YSc₂HfP₄ in P2/m by r2SCAN meta-GGA -> electronic density of states N(EF) with SO coupling 0.20 per eV per atom, cohesion energy calculated with SO coupling 5.62 eV atom⁻¹
Pt₄GaSi₃ in Pm by r2SCAN meta-GGA -> electronic density of states N(EF) with SO coupling 0.21 per eV per atom
Pd₇Ge₂Sb in I4/mmm by r2SCAN meta-GGA -> electronic density of states N(EF) with SO coupling 0.37 per eV per atom
Pt3Ga7 in Im-3m by r2SCAN meta-GGA -> electronic density of states N(EF) with SO coupling 0.24 per eV per atom
Y₃HfRu₄ in P4/mmm by r2SCAN meta-GGA -> electronic density of states N(EF) with SO coupling 0.52 per eV per atom, cohesion energy calculated with SO coupling 5.77 eV atom⁻¹
YPu₄O₁₀ in I4/m by r2SCAN meta-GGA -> electronic density of states N(EF) with SO coupling 0.37 per eV per atom
YAuSi in P-6m2 by r2SCAN meta-GGA -> electronic density of states N(EF) with SO coupling 0.49 per eV per atom
HfZrTi in P6₃/mmc by r2SCAN meta-GGA -> electronic density of states N(EF) with SO coupling 0.73 per eV per atom, cohesion energy calculated with SO coupling 5.43 eV atom⁻¹
Hf₆MoIr₅ in Cmmm by r2SCAN meta-GGA -> electronic density of states N(EF) with SO coupling 0.52 per eV per atom
Ta₄NbRu₃ in P4/mmm by r2SCAN meta-GGA -> electronic density of states N(EF) with SO coupling 0.51 per eV per atom, cohesion energy calculated with SO coupling 7.22 eV atom⁻¹
ScUZr₂N₄ in P2/m by r2SCAN meta-GGA -> electronic density of states N(EF) with SO coupling 0.36 per eV per atom
LaAgSn₂ in P4/nmm by r2SCAN meta-GGA -> electronic density of states N(EF) with SO coupling 0.48 per eV per atom